Calculated properties

- BaRh2GaGe (I4mm, no. 107): r2SCAN V/N 21.1 Å³/atom
- Gd3InO6 (R-3): PBEsol high-frequency dielectric constant 4.47, ε_ionic 9.05, refraction index 2.11, birefringence 0.039, reflectance R (hν < E_g) 0.128, electronic polarizability α_e 19.0 Å³ per formula unit
- InSbS4 (P2/m, no. 10): r2SCAN+rVV10 (remark: without LO-TO splitting) highest phonon wavenumber at q = 0 (without LO–TO splitting) 342 1/cm
- La2Au4Al3Ge (P-4m2, no. 115): r2SCAN calculated fundamental gap including spin–orbit effects 0.00 eV
- Hf13S24 (P-1, no. 2): r2SCAN C24 21.1 GPa, C25 -3.7 GPa, C26 -21.1 GPa, C34 17.8 GPa, C35 25.4 GPa, C36 3.2 GPa
- Fe6Ga2N (P4/mmm, no. 123): r2SCAN (remark: doubtful) V/N 11.7 Å³/atom
- Mo2AuC (R3m, no. 160): PET-OMAD-S (machine-learned potential) lowest optical phonon frequency at Γ (imaginary shown as negative) 88.22 1/cm
- Zn0.0625Cd0.9375S/MgS0.25Se0.5625Te0.1875 interface, coherently strained to (001)-oriented InP: HSE06 + SOC conduction band lineup (MgS0.25Se0.5625Te0.1875 measured from Zn0.0625Cd0.9375S) 1.164 eV, valence band lineup (Zn0.0625Cd0.9375S measured from MgS0.25Se0.5625Te0.1875) -0.319 eV, calculated band gap of Zn0.0625Cd0.9375S 2.104 eV, calculated band gap of MgS0.25Se0.5625Te0.1875 2.949 eV
- RbCeAgS3 (Cmcm): r2SCAN+rVV10 energy above the hull (EAH) 0.0 meV/atom, E_coh per atom 4.45 eV atom⁻¹, crystallographic density D_x 4.59 g/cm^3
- AuCu3-type PuPd3 (Pm-3m): r2SCAN Pd-site V_zz -11.8 ×10²¹ V/m², EFG asymmetry parameter η at the Pd site 0.00, size of the Pd NMR quadrupolar coupling C_Q 189 MHz, position of the highest-frequency peak in the palladium NQR spectrum 56.7 MHz
- GaAl3P2Sb2 (Cm, no. 8): HSE06 compression modulus 69 GPa
- In5AlNAs5 (Cm, no. 8): r2SCAN lattice constant a 21.29 Å, b-axis lattice constant 4.144 Å, c 7.196 Å, crystallographic density D_x 5.498 g/cm^3, average distance from each atom to its closest neighbor 2.410 Å, angle β between the conventional lattice vectors a and c 109.7 degrees
- Mg3AuAg2 (101) surface (P4/mmm, no. 123), 9.3 Å film: optB86b-vdW (remark: doubtful: it includes the strain energy of another functional's geometry) surface formation energy 1.24 J/m2
- MnSn2 (I4/mcm, no. 140), 119Sn Mössbauer parameters: r2SCAN tin isomer shift referenced to SnO2 or CaSnO3 2.28 mm/s, quadrupole splitting ΔE_Q of Sn 1.06 mm/s
- AgAsSe2 (P4mm, no. 99): r2SCAN E_f -0.11 eV atom⁻¹; vs experiment: AgAsSe2 (phase not stated): formation enthalpy -54.4 kJ/mol (298 K, EMF)
- RbNaIn2Br4 (P2/m): r2SCAN+rVV10 energy above the hull (EAH) 83 meV/atom, E_coh per atom 2.89 eV atom⁻¹, crystallographic density D_x 3.96 g/cm^3
- 1T-ZrS2 (P-3m1, no. 164), V_Zr, in the growth that favours it most: r2SCAN+rVV10 with HSE06 band edges formation energy with the Fermi level at midgap 3.47 eV
- KNa4FeO4 (Pbca, no. 61): r2SCAN+U V/N 14.7 Å³/atom
- In2AlN3 (310) surface (Cmc2_1, no. 36): r2SCAN surface formation energy 1.72 J/m2
- SrPd3Au2 (P6/mmm, no. 191), Pd_i^×, 36-atom cell: r2SCAN maximum host-atom displacement 0.494 Å
- Hg5Ta2Te2S2 (P-3m1, no. 164): r2SCAN calculated E_g 0.00 eV
- EuNi5As3 (021) surface (Cmcm, no. 63), terminated by half a layer of Ni, with Eu beneath: r2SCAN WF 3.80 eV
- BaCaCr2O8 (P-3m1), holes: r2SCAN + SOC thermopower at 600 K for a doping level of 1e+18 cm⁻³ 742 μV/K, thermopower at 600 K for a doping level of 1e+19 cm⁻³ 543 μV/K, thermopower at 600 K for a doping level of 1e+20 cm⁻³ 345 μV/K, thermopower at 600 K for a doping level of 1e+21 cm⁻³ 153 μV/K
- 3R-CuGaO2, temperature: 300: Boltzmann equation in r2SCAN lattice thermal conductivity (κ_xx + κ_yy + κ_zz)/3 at 300 K (r2SCAN, BTE) 29.95 W m⁻¹ K⁻¹, minimum over directions of the r2SCAN lattice thermal conductivity (LTC) at 300 K 23.54 W m⁻¹ K⁻¹, κ_L,max/κ_L,min (r2SCAN, 300 K) 1.82, r2SCAN average phonon linewidth-to-frequency ratio at 300 K 1.7 %, proportion of κ_L due to wave-like phonon tunnelling at 300 K (Boltzmann equation, r2SCAN) 0.47 %
- CsFeTiSe3 (P21/m): r2SCAN+rVV10 Bader partial charge averaged over Cs sites 0.79 e, Bader partial charge averaged over Fe sites 0.73 e, Bader partial charge averaged over Ti sites 1.65 e, Bader partial charge averaged over Se sites -1.06 e
- MnSn3Te4 (Cmmm): r2SCAN+rVV10 3d orbital population per Mn atom (occupied states) 5.4, DOS-weighted average of E − E_F over occupied Mn 3d states -4.13 eV, 5s orbital population per Sn atom (occupied states) 1.9, DOS-weighted average of E − E_F over occupied Sn 5s states -6.63 eV, 5p orbital population per Sn atom (occupied states) 2.0, 5s orbital population per Te atom (occupied states) 1.8
- NaLaSe2 (R-3m, no. 166): PBEsol V/N 27.7 Å³/atom
- Ni6GaGe (Fm-3m): r2SCAN ⟨V_Bader⟩(Ni) 10.9 Å³, ⟨V_Bader⟩(Ga) 10.9 Å³, ⟨V_Bader⟩(Ge) 12.3 Å³
- 2H-YCuO2, electron transport: r2SCAN + SOC thermopower at 600 K for a doping level of 1e+18 cm⁻³ -675 μV/K, thermopower at 600 K for a doping level of 1e+19 cm⁻³ -477 μV/K, thermopower at 600 K for a doping level of 1e+20 cm⁻³ -284 μV/K, thermopower at 600 K for a doping level of 1e+21 cm⁻³ -120 μV/K
- TaMo3Se6Te2 (P1, no. 1): vdW-DF-cx electronic density of states near the Fermi level (within about 0.4 eV) 0.389 states/eV per atom
- Ni2PdSe6 (C2/m): r2SCAN+rVV10 exfoliation energy normalised by in-plane area 29.2 meV/Å^2, layer exfoliation energy (ΔE_exf) 110 meV/atom, exfoliation energy from a more stable stacking 29.6 meV/Å^2, monolayer ionization energy 5.31 eV
- VW2Mo (P4/mmm): r2SCAN 3d orbital population per V atom (occupied states) 3.9, DOS-weighted average of E − E_F over occupied V 3d states -1.79 eV, 5d orbital population per W atom (occupied states) 4.9, DOS-weighted average of E − E_F over occupied W 5d states -2.60 eV, 4d orbital population per Mo atom (occupied states) 5.3, DOS-weighted average of E − E_F over occupied Mo 4d states -2.90 eV